Calculated properties

With r2SCAN, we obtain for tetragonal NpNiSi3 in #107 an electron occupation of the 6d subshell per neptunium atom of 2.7, a centre of gravity of the occupied Np 6d states with respect to the Fermi energy of -4.19 eV, an electron occupation of the 5f subshell per neptunium atom of 4.2, a centre of gravity of the occupied Np 5f states with respect to the Fermi energy of -1.09 eV, an electron occupation of the 3d subshell per nickel atom of 8.9 and a centre of gravity of the occupied Ni 3d states with respect to the Fermi energy of -3.16 eV.

With r2SCAN, we obtain for trigonal Pu2O2S in #164 an electron occupation of the 6d subshell per plutonium atom of 1.3, a barycentre of the filled part of the Pu 6d band referenced to the valence band edge Ev of -4.76 eV, an electron occupation of the 5f subshell per plutonium atom of 5.2, a barycentre of the filled part of the Pu 5f band referenced to the valence band edge Ev of -0.94 eV, an electron occupation of the 2p subshell per oxygen atom of 4.7 and a barycentre of the filled part of the O 2p band referenced to the valence band edge Ev of -4.76 eV.

With r2SCAN, we obtain for Y2ScAs3 in P-3m1 an electron occupation of the 4d subshell per yttrium atom of 1.9, an electron occupation of the 3d subshell per scandium atom of 1.7, an electron occupation of the 4s subshell per arsenic atom of 1.5, a centre of gravity of the occupied As 4s states with respect to the Fermi energy of -10.46 eV, an electron occupation of the 4p subshell per arsenic atom of 4.0 and a centre of gravity of the occupied As 4p states with respect to the Fermi energy of -2.38 eV.

With r2SCAN, we obtain for monoclinic Cs3LaF6 in #12 an electron occupation of the 2p subshell per fluorine atom of 5.7 and a barycentre of the filled part of the F 2p band referenced to the valence band edge Ev of -0.74 eV.

Calculations on orthorhombic Rb2AgSnBr5 in #36 with r²SCAN+rVV10 yield an electron occupation of the 5p subshell per tin atom of 1.4, an electron occupation of the 4p subshell per bromine atom of 5.6 and a barycentre of the filled part of the Br 4p band referenced to the valence band edge Ev of -2.11 eV.

With r²SCAN+rVV10, we obtain for monoclinic C9H3FMn2O6 in #15 an electron occupation of the 3d subshell per manganese atom of 5.2, a barycentre of the filled part of the Mn 3d band referenced to the valence band edge Ev of -1.83 eV, an electron occupation of the 1s subshell per hydrogen atom of 0.6, a barycentre of the filled part of the H 1s band referenced to the valence band edge Ev of -6.39 eV, an electron occupation of the 2p subshell per carbon atom of 2.3 and a barycentre of the filled part of the C 2p band referenced to the valence band edge Ev of -5.89 eV.

With r2SCAN, we obtain for tetragonal KNaGdNbO5 in #129 an electron occupation of the 3p subshell per potassium atom of 6.0, a barycentre of the filled part of the K 3p band referenced to the valence band edge Ev of -13.08 eV, an electron occupation of the 5d subshell per gadolinium atom of 1.1, a barycentre of the filled part of the Gd 5d band referenced to the valence band edge Ev of -3.02 eV, an electron occupation of the 4f subshell per gadolinium atom of 7.1 and a barycentre of the filled part of the Gd 4f band referenced to the valence band edge Ev of -2.73 eV.

With r2SCAN, we obtain for monoclinic NaBa2Fe2N3 in #15 an electron occupation of the 5p subshell per barium atom of 5.9, a barycentre of the filled part of the Ba 5p band referenced to the valence band edge Ev of -13.40 eV, an electron occupation of the 3d subshell per iron atom of 6.4, a barycentre of the filled part of the Fe 3d band referenced to the valence band edge Ev of -3.06 eV, an electron occupation of the 2p subshell per nitrogen atom of 4.5 and a barycentre of the filled part of the N 2p band referenced to the valence band edge Ev of -3.35 eV.

Calculations on monoclinic ZnNi3(P2O7)2 in #14 with r²SCAN+U yield an electron occupation of the 3d subshell per zinc atom of 10, a barycentre of the filled part of the Zn 3d band referenced to the valence band edge Ev of -4.77 eV, an electron occupation of the 3d subshell per nickel atom of 8.2, a barycentre of the filled part of the Ni 3d band referenced to the valence band edge Ev of -2.33 eV, an electron occupation of the 3p subshell per phosphorus atom of 1.1 and a barycentre of the filled part of the P 3p band referenced to the valence band edge Ev of -5.66 eV.

With r2SCAN, we obtain for La2Pd2Al3 in C2/m an electron occupation of the 5d subshell per lanthanum atom of 2.2, a centre of gravity of the occupied La 5d states with respect to the Fermi energy of -1.92 eV, an electron occupation of the 4f subshell per lanthanum atom of 0.2, a centre of gravity of the occupied La 4f states with respect to the Fermi energy of -1.67 eV, an electron occupation of the 4d subshell per palladium atom of 9.3 and a centre of gravity of the occupied Pd 4d states with respect to the Fermi energy of -3.77 eV.

With r2SCAN, we obtain for orthorhombic ZrNiSi in #62 an electron occupation of the 4d subshell per zirconium atom of 3.2, a centre of gravity of the occupied Zr 4d states with respect to the Fermi energy of -2.51 eV, an electron occupation of the 3d subshell per nickel atom of 8.8, a centre of gravity of the occupied Ni 3d states with respect to the Fermi energy of -2.44 eV, an electron occupation of the 3p subshell per silicon atom of 3.2 and a centre of gravity of the occupied Si 3p states with respect to the Fermi energy of -3.45 eV.

Calculations on orthorhombic LaFe2Al10 in #63 with r2SCAN yield an electron occupation of the 5d subshell per lanthanum atom of 2.6, a centre of gravity of the occupied La 5d states with respect to the Fermi energy of -2.80 eV, an electron occupation of the 4f subshell per lanthanum atom of 0.2, a centre of gravity of the occupied La 4f states with respect to the Fermi energy of -1.47 eV, an electron occupation of the 3d subshell per iron atom of 7.1 and a centre of gravity of the occupied Fe 3d states with respect to the Fermi energy of -1.77 eV.

Calculations on triclinic MnPO3F·2H2O in #2 with r²SCAN+U+rVV10 yield an electron occupation of the 3d subshell per manganese atom of 5.2, a barycentre of the filled part of the Mn 3d band referenced to the valence band edge Ev of -1.82 eV, an electron occupation of the 1s subshell per hydrogen atom of 0.4, a barycentre of the filled part of the H 1s band referenced to the valence band edge Ev of -8.03 eV, an electron occupation of the 3p subshell per phosphorus atom of 1.0 and a barycentre of the filled part of the P 3p band referenced to the valence band edge Ev of -6.31 eV.

With r²SCAN+rVV10, we obtain for triclinic C4H6N6O6 in #2 an electron occupation of the 2p subshell per carbon atom of 2.4, a barycentre of the filled part of the C 2p band referenced to the valence band edge Ev of -5.04 eV, an electron occupation of the 1s subshell per hydrogen atom of 0.4, a barycentre of the filled part of the H 1s band referenced to the valence band edge Ev of -7.02 eV, an electron occupation of the 2p subshell per oxygen atom of 4.6 and a barycentre of the filled part of the O 2p band referenced to the valence band edge Ev of -3.29 eV.

Calculations on tetragonal MnNi6Al in #123 with r2SCAN yield an electron occupation of the 3d subshell per manganese atom of 5.7, a centre of gravity of the occupied Mn 3d states with respect to the Fermi energy of -2.67 eV, an electron occupation of the 3d subshell per nickel atom of 8.8, a centre of gravity of the occupied Ni 3d states with respect to the Fermi energy of -2.12 eV, an electron occupation of the 3p subshell per aluminum atom of 2.6 and a centre of gravity of the occupied Al 3p states with respect to the Fermi energy of -4.33 eV.

Calculations on orthorhombic LaZn2Sb2 in #63 with r2SCAN yield an electron occupation of the 5d subshell per lanthanum atom of 2.3, a centre of gravity of the occupied La 5d states with respect to the Fermi energy of -2.84 eV, an electron occupation of the 4f subshell per lanthanum atom of 0.2, a centre of gravity of the occupied La 4f states with respect to the Fermi energy of -1.65 eV, an electron occupation of the 3d subshell per zinc atom of 10 and a centre of gravity of the occupied Zn 3d states with respect to the Fermi energy of -7.88 eV.

Calculations on monoclinic RbMnP2O7 in #14 with r²SCAN+U yield an electron occupation of the 4p subshell per rubidium atom of 6.0, a barycentre of the filled part of the Rb 4p band referenced to the valence band edge Ev of -8.66 eV, an electron occupation of the 3d subshell per manganese atom of 4.8, a barycentre of the filled part of the Mn 3d band referenced to the valence band edge Ev of -3.32 eV, an electron occupation of the 3p subshell per phosphorus atom of 1.1 and a barycentre of the filled part of the P 3p band referenced to the valence band edge Ev of -5.57 eV.

Calculations on KTlTeF6 in P-31c with r2SCAN yield an electron occupation of the 3p subshell per potassium atom of 6.0, a barycentre of the filled part of the K 3p band referenced to the valence band edge Ev of -12.09 eV, an electron occupation of the 6s subshell per thallium atom of 1.9, a barycentre of the filled part of the Tl 6s band referenced to the valence band edge Ev of -3.01 eV, an electron occupation of the 6p subshell per thallium atom of 0.3 and a barycentre of the filled part of the Tl 6p band referenced to the valence band edge Ev of -3.99 eV.

With r2SCAN, we obtain for monoclinic Cu3POSe3 in #8 an electron occupation of the 4p subshell per selenium atom of 4.6 and a barycentre of the filled part of the Se 4p band referenced to the valence band edge Ev of -4.29 eV.

With r²SCAN+rVV10, we obtain for monoclinic Na2Cu2TiTe4 in #12 an electron occupation of the 5p subshell per tellurium atom of 4.8 and a centre of gravity of the occupied Te 5p states with respect to the Fermi energy of -3.16 eV.

With r2SCAN, we obtain for tetragonal Cu12ZnGe3 in #123 an electron occupation of the 3d subshell per copper atom of 9.8, a centre of gravity of the occupied Cu 3d states with respect to the Fermi energy of -3.36 eV, an electron occupation of the 3d subshell per zinc atom of 10, a centre of gravity of the occupied Zn 3d states with respect to the Fermi energy of -7.72 eV, an electron occupation of the 4s subshell per germanium atom of 1.6 and a centre of gravity of the occupied Ge 4s states with respect to the Fermi energy of -9.09 eV.

With r2SCAN, we obtain for rhombohedral Ca2Mn2Ni15 in #166 an electron occupation of the 3d subshell per manganese atom of 5.6, a centre of gravity of the occupied Mn 3d states with respect to the Fermi energy of -2.91 eV, an electron occupation of the 3d subshell per nickel atom of 8.9 and a centre of gravity of the occupied Ni 3d states with respect to the Fermi energy of -2.07 eV.

With r2SCAN, we obtain for tetragonal Nb6WRh in #139 an electron occupation of the 4d subshell per niobium atom of 4.2, a centre of gravity of the occupied Nb 4d states with respect to the Fermi energy of -2.09 eV, an electron occupation of the 5d subshell per tungsten atom of 5.0, a centre of gravity of the occupied W 5d states with respect to the Fermi energy of -2.15 eV, an electron occupation of the 4d subshell per rhodium atom of 8.1 and a centre of gravity of the occupied Rh 4d states with respect to the Fermi energy of -3.39 eV.

Calculations on triclinic C12H8Cl2FeO4S8 in #2 with r²SCAN+rVV10 yield an electron occupation of the 3d subshell per iron atom of 5.8, a barycentre of the filled part of the Fe 3d band referenced to the valence band edge Ev of -5.56 eV, an electron occupation of the 1s subshell per hydrogen atom of 0.6, a barycentre of the filled part of the H 1s band referenced to the valence band edge Ev of -6.50 eV, an electron occupation of the 2p subshell per carbon atom of 2.4 and a barycentre of the filled part of the C 2p band referenced to the valence band edge Ev of -6.45 eV.